Crystal & Symmetry & Theory & Result \\
\hline
Ti₂CoGa₃ & P6₃/mmc & r2SCAN with spin–orbit coupling & Ti orbital magnetic moment (spin quantization axis along c) -0.001 μ_B; Co orbital magnetic moment (spin quantization axis along c) 0.052 μ_B; titanium orbital moment m_orb for S ∥ a -0.007 μ_B; cobalt orbital moment m_orb for S ∥ a 0.047 μ_B \\
FrCr₃Se₃ & P6₃/m & r2SCAN with spin–orbit coupling & selenium orbital moment m_orb for S ∥ a -0.001 μ_B \\
NbVCo & Imma & r2SCAN with spin–orbit coupling & m_orb(Co) for M ∥ b 0.038 μ_B \\
CrIrAl₂ & Fm3̄m & r2SCAN with spin–orbit coupling & chromium orbital moment m_orb for S ∥ a 0.027 μ_B; aluminum orbital moment m_orb for S ∥ a 0.004 μ_B \\
Li3MoCl6 & P-31c & r2SCAN with spin–orbit coupling & Mo orbital magnetic moment (spin quantization axis along c) -0.054 μ_B; Mo orbital moment for magnetization along [1 1̄ 0] -0.054 μ_B \\
AuCrTe2 & R-3m & r2SCAN with spin–orbit coupling & Cr orbital magnetic moment (spin quantization axis along c) 0.048 μ_B \\
BaAgF₆ & P1̄ & r2SCAN with spin–orbit coupling & orbital contribution to the Ag magnetic moment with spins oriented along [−0.21 1 0.71] 0.004 μ_B; orbital contribution to the Ag magnetic moment with spins oriented along [1 0.20 0.37] 0.064 μ_B \\
KCo₂S₂ & I4/mmm & r2SCAN with spin–orbit coupling & cobalt orbital moment m_orb for S ∥ a 0.084 μ_B \\
Ag₂CrF₇ & C2/c & r2SCAN with spin–orbit coupling & orbital contribution to the Ag magnetic moment with spins oriented along [1 0 0.31] 0.028 μ_B; orbital contribution to the Cr magnetic moment with spins oriented along [1 0 0.31] -0.031 μ_B; m_orb(Ag) for M ∥ b 0.090 μ_B; m_orb(Cr) for M ∥ b -0.028 μ_B \\
TaFeSi & P6̄2m & r2SCAN with spin–orbit coupling & Ta orbital magnetic moment (spin quantization axis along c) -0.004 μ_B; Fe orbital magnetic moment (spin quantization axis along c) 0.098 μ_B; Ta orbital moment for magnetization along [120] -0.002 μ_B; Fe orbital moment for magnetization along [120] 0.094 μ_B \\
Ta₃VMn₂ & P4/mmm & r2SCAN with spin–orbit coupling & Mn orbital magnetic moment (spin quantization axis along c) -0.005 μ_B; manganese orbital moment m_orb for S ∥ a -0.003 μ_B \\
TiVCo₂ & P4/mmm & r2SCAN with spin–orbit coupling & Ti orbital magnetic moment (spin quantization axis along c) -0.010 μ_B; Co orbital magnetic moment (spin quantization axis along c) 0.040 μ_B; vanadium orbital moment m_orb for S ∥ a -0.001 μ_B; cobalt orbital moment m_orb for S ∥ a 0.040 μ_B \\
Hf₂Fe₅GaB₂ & Pbam & r2SCAN with spin–orbit coupling & Hf orbital magnetic moment (spin quantization axis along c) -0.003 μ_B \\
BaNiRuAs₂ & I4̄m2 & r2SCAN with spin–orbit coupling & nickel orbital moment m_orb for S ∥ a 0.005 μ_B; ruthenium orbital moment m_orb for S ∥ a -0.002 μ_B \\
Ni2In-type MnCoSi & - & r2SCAN with spin–orbit coupling & cobalt orbital moment m_orb for S ∥ a 0.031 μ_B \\
AgCr₂S₄ & P2/m & r2SCAN with spin–orbit coupling & m_orb(Ag) for M ∥ b 0.013 μ_B \\
TaNbVMo & F-43m & r2SCAN with spin–orbit coupling & Nb orbital moment for magnetization along [1 1̄ 1] -0.010 μ_B; Nb orbital moment for magnetization along [110] -0.005 μ_B \\
MgVSn₄ & I4/mcm & r2SCAN with spin–orbit coupling & V orbital magnetic moment (spin quantization axis along c) -0.036 μ_B; vanadium orbital moment m_orb for S ∥ a -0.029 μ_B \\
CuCr₅S₈ & F4̄3m & r2SCAN with spin–orbit coupling & copper orbital moment m_orb for S ∥ a 0.014 μ_B \\
Ti₅CoGa₄ & P4/mmm & r2SCAN with spin–orbit coupling & Co orbital magnetic moment (spin quantization axis along c) 0.039 μ_B \\
CuMnP₂O₇ & C2 & r2SCAN with spin–orbit coupling & m_orb(Cu) for M ∥ b 0.034 μ_B; m_orb(Mn) for M ∥ b -0.002 μ_B; orbital contribution to the Cu magnetic moment with spins oriented along [0.65 0 1] 0.034 μ_B; orbital contribution to the Mn magnetic moment with spins oriented along [0.65 0 1] -0.002 μ_B \\
CrPt9Al2 & P4/mmm & r2SCAN with spin–orbit coupling & Cr orbital magnetic moment (spin quantization axis along c) 0.101 μ_B \\
TaFeGe & P4/nmm & r2SCAN with spin–orbit coupling & Fe orbital magnetic moment (spin quantization axis along c) 0.072 μ_B; Ge orbital magnetic moment (spin quantization axis along c) 0.007 μ_B; iron orbital moment m_orb for S ∥ a 0.118 μ_B \\
CrRh₄Pt₄ & I4/mmm & r2SCAN with spin–orbit coupling & Cr orbital magnetic moment (spin quantization axis along c) 0.050 μ_B; chromium orbital moment m_orb for S ∥ a 0.040 μ_B \\
AgNiSe₂ & P6₃/mmc & r2SCAN with spin–orbit coupling & Ni orbital magnetic moment (spin quantization axis along c) 0.043 μ_B; nickel orbital moment m_orb for S ∥ a 0.047 μ_B \\
Ru2PdPt3 & P4/mmm & r2SCAN with spin–orbit coupling & Pd orbital magnetic moment (spin quantization axis along c) 0.028 μ_B; palladium orbital moment m_orb for S ∥ a 0.012 μ_B \\
MnNiRhGe & I-4m2 & r2SCAN with spin–orbit coupling & Ni orbital magnetic moment (spin quantization axis along c) 0.029 μ_B; nickel orbital moment m_orb for S ∥ a 0.017 μ_B \\
TiCrRuAl & F4̄3m & r2SCAN with spin–orbit coupling & titanium orbital moment m_orb for S ∥ a -0.009 μ_B; aluminum orbital moment m_orb for S ∥ a 0.002 μ_B \\
NbCoRh2 & P4/mmm & r2SCAN with spin–orbit coupling & Nb orbital magnetic moment (spin quantization axis along c) -0.007 μ_B; Co orbital magnetic moment (spin quantization axis along c) 0.069 μ_B; niobium orbital moment m_orb for S ∥ a -0.005 μ_B; cobalt orbital moment m_orb for S ∥ a 0.067 μ_B \\
Y2FeRuSi2 & P-4m2 & r2SCAN with spin–orbit coupling & m_orb(Ru) for M ∥ b 0.003 μ_B; ruthenium orbital moment m_orb for S ∥ a 0.003 μ_B \\
TlMnF₄ & C2/c & r2SCAN with spin–orbit coupling & orbital contribution to the Mn magnetic moment with spins oriented along [−0.10 0 1] -0.014 μ_B \\
Sc₄CoRh₂ & R3̄m & r2SCAN with spin–orbit coupling & rhodium orbital moment m_orb for S ∥ a 0.003 μ_B; orbital contribution to the Rh magnetic moment with spins oriented along [0.50 1 0.26] 0.003 μ_B \\